{"formula": "SrAlB₂O₆", "sg": "R3̄", "case": "P = 8 GPa", "xc": "WC", "density of electronic states g(E) within roughly 0.2 eV on either side of the Fermi level [states/eV per atom]": 0.778}
{"formula": "ordered Ba₀.₅Sr₀.₂₅Ca₀.₂₅Se₀.₇₅S₀.₂₅", "sg": "P1", "xc": "r2SCAN+rVV10+SOC", "remark": "doubtful: it includes the strain energy of another functional's geometry", "energy difference ΔE with respect to the Pm ordered configuration [meV/atom]": 2.495}
{"formula": "(101̄4) ZrFe₃Ge₂ surface", "sg": "P6₃/mmc", "xc": "DFT-r2SCAN", "surface energy per unit area [J/m2]": 1.66}
{"formula": "TlNiAlF₆", "sg": "P312", "xc": "r2SCAN+U", "Ni magnetic moment [Bohr magnetons]": 1.75}